Sc<sub>3</sub>Li<sub>2</sub>KS<sub>6</sub> in C2/m / DFT-r2SCAN / distance to the convex hull: 53 meV per atom / cohesive energy E<sub>c</sub>: 4.79 eV atom⁻¹ / ρ: 2.59 g cm⁻³
C<sub>16</sub>H<sub>13</sub>BBrNO<sub>2</sub> in P2<sub>1</sub> / r2SCAN+rVV10 / distance to the convex hull: 265 meV per atom / cohesive energy E<sub>c</sub>: 5.21 eV atom⁻¹ / ρ: 1.68 g cm⁻³